Simulation summary

Nd2CuSbO7 (Imma) | r²SCAN+U (remark: 4f levels left out) | theoretical least direct gap 1.14 eV
Sr3MnSb2O9 (P-3m1) | HSE06 hybrid DFT | theoretical band gap 0.60 eV
orthorhombic La3Cu3Au (Imm2) | r2SCAN meta-GGA | bulk modulus 56 GPa
delafossite CuInO2 (R-3m), +1.5% uniaxial strain along [11-20] | HSE06 hybrid DFT | lowest optical phonon at the zone centre (negative if imaginary) 125.5 cm⁻¹
monoclinic ordered ZnSiAs0.5P1.5 (C2) | r2SCAN meta-GGA (remark: signs depend on the cell's orientation) | piezoelectric strain coefficient (d34) 0.5 pC/N | piezoelectric strain coefficient (d36) 0.1 pC/N
cubic Ti4P3 (I-43d) | r2SCAN meta-GGA | elastic constant (C11) 322 GPa | elastic constant (C12) 76.3 GPa | elastic constant (C44) 62.8 GPa
rhombohedral Y2Co3Ni(10-11) (R-3m), top layer half a plane of Co, then Y | r2SCAN meta-GGA | moment within spheres of topmost atoms (Co) 1.91 μB
tetragonal Rb2CrCl4 (I4/mmm) | r²SCAN+U+rVV10 | interband ε2 (0.5 eV) 1.0 | interband ε2 (0.75 eV) 2.0 | interband ε2 (1 eV) 1.9 | interband ε2 (1.25 eV) 0.93 | interband ε2 (1.5 eV) 0.43 | interband ε2 (2 eV) 0.01
Cu2VS4 (P-42m) | r²SCAN+rVV10 | layer net moment 0.95 μB per formula unit | layer thickness between outermost nuclei 2.46 Å | layer strain when freed 0.0 % | layer spacing in the crystal 4.96 Å | shortest contact between layers 3.56 Å
monoclinic ordered Sn0.25Ge0.75Se (Pm) | r²SCAN+rVV10 | bulk modulus 29 GPa
monoclinic ordered SrPt3Ge0.5Si0.5 (C2/m) | r2SCAN meta-GGA | wavelength (dip in reflectance) 440 nm | reflectance (dip in reflectance) 51 %
tetragonal ordered Cs0.5Rb0.5CaP (P4mm) | r²SCAN+rVV10 | energy above hull 4 meV/atom | cohesive energy 3.18 eV/atom | density 3.00 g/cm³